First-principles data

Ta<sub>6</sub>CrMo<sub>5</sub> (space group #71), (010) in-plane biaxial strain of +3% by r2SCAN meta-GGA -> first-shell Cr bond distance (max.) 2.791 Å, out-of-plane strain normal to (010) -2.293 %